DFT results

* antimony trifluoride (SbF3) (Ama2, No. 40): MACE-MPA-0+D3(BJ) (machine-learned potential) volume of the conventional unit cell 269.8 Å³, number of formula units Z 4, volume per atom 16.86 Å³